When beta-germanium telluride is calculated with r2SCAN meta-GGA, the conventional cell volume is 211.7 Å³, the number of formula units Z is 4 and the volume per atom is 26.46 Å³. We ran r2SCAN meta-GGA on hexagonal LiNiSn (space group P6_3/mmc) and found that its volume of the conventional unit cell (6 atoms) is 90.90 Å³ and its volume per atom is 15.15 Å³. We ran HSE06 hybrid DFT on monoclinic InGa4As5 (space group Cm) and found that its unit-cell volume is 478.3 Å³ and its number of formula units Z is 2. We ran PET-OMAD-S (machine-learned potential) on beta-copper(I) bromide and found that its volume of the unit cell (4 atoms) is 87.22 Å³. We ran DFT (PBE) on CoPt2Ni (space group Pmmm) and found that its unit cell volume is 53.76 Å³ and its number of formula units Z is 1. When monoclinic MgCd2O3 (space group Cm) is calculated with SevenNet-l3i5 (machine-learned potential), the volume of the conventional unit cell (24 atoms) is 369.4 Å³. When GaH3 (space group Immm) is calculated with r2SCAN+D3(BJ), the unit cell volume is 72.17 Å³, the number of atoms in the cell is 8 and the volume per atom is 9.021 Å³. We ran r2SCAN meta-GGA on MnNb2N3 (space group P63/mmc) and found that its unit cell volume is 247.7 Å³, its number of atoms in the cell is 24 and its volume per atom is 10.32 Å³. When tetragonal CaAuZn2Ge (space group I4mm) is calculated with MACE-MPA-0 (machine-learned potential), the conventional cell volume (10 atoms) is 198.7 Å³. We ran r2SCAN+U on monoclinic Ni2Pd5O12 (space group P2/m) and found that its cell volume V (19 atoms) is 224.8 Å³. We ran rev-vdW-DF2 on monoclinic chromium thiophosphate (space group C2/m) and found that its unit-cell volume is 477.0 Å³ and its number of atoms in the cell is 24. We ran PET-MAD-S 1.6 (machine-learned potential) on cubic GaAl3As4 (space group P-43m) and found that its unit cell volume is 183.2 Å³ and its number of formula units Z is 1. We ran revPBE on perovskite terbium manganite and found that its unit cell volume is 238.0 Å³, its number of atoms in the cell is 20 and its volume per atom is 11.90 Å³. We ran r2SCAN meta-GGA on Ca3YAl8 (space group P3m1) and found that its volume of the unit cell (Z = 1) is 251.2 Å³. When hexagonal LiMg2Ga (space group P6_3/mmc) is calculated with r2SCAN meta-GGA, the unit cell volume is 155.4 Å³, the number of formula units Z is 2 and the volume per atom is 19.43 Å³. We ran r2SCAN+U on BaMgMo3O8 (space group P63mc) and found that its unit cell volume (Z = 2) is 387.4 Å³. When hexagonal Sc3MgO (space group P6_3/mmc) is calculated with r2SCAN meta-GGA, the unit cell volume (Z = 6) is 545.4 Å³. We ran DFT-LDA on gallium antimonide and found that its unit-cell volume (Z = 4) is 222.1 Å³. We ran r2SCAN+rVV10 on monoclinic Cs2Hg3I8 (space group Cm) and found that its cell volume (Z = 2) is 1151 Å³. When tetragonal K2Mn2HF5 (space group P4/mmm) is calculated with r2SCAN+U, the volume of the conventional unit cell (Z = 1) is 142.3 Å³. When W3Mo (space group R-3m) is calculated with EAM (force field), the unit cell volume (hexagonal axes) is 190.5 Å³, the number of formula units Z is 3 and the volume per atom is 15.87 Å³. When InGaNAs (space group R3m) is calculated with DFT (PBEsol), the volume of the unit cell (hexagonal axes, Z = 3) is 224.0 Å³ and the volume per atom is 18.67 Å³. When Cu2MgSnSe4 (space group I-42m) is calculated with r2SCAN meta-GGA, the unit cell volume (16 atoms) is 383.5 Å³. When monoclinic Na2PbHfSe4 (space group P2/m) is calculated with HSE06 hybrid DFT, the volume of the conventional unit cell (Z = 1) is 204.0 Å³.